Computed values

With r2SCAN meta-GGA, we obtain for Mn4SrBaO8 (P-31m, no. 162) a cell volume of 210.1 Å³, a number of formula units Z of 1 and a volume per atom of 15.01 Å³. Calculations on molybdenum diphosphide (Cmc2_1, no. 36) with PET-OMAD-S (machine-learned potential) yield a unit cell volume of 172.2 Å³ and a number of atoms in the cell of 12.